Simulation summary

With r2SCAN, we obtain for Ag2OF in C2/m, #12 a unit cell volume of 223.7 Å³ and a number of formula units Z of 4.
Calculations on hcp Y in P63/mmc with MEAM (force field) yield a unit cell volume (2 atoms) of 66.35 Å³ and a volume per atom of 33.17 Å³.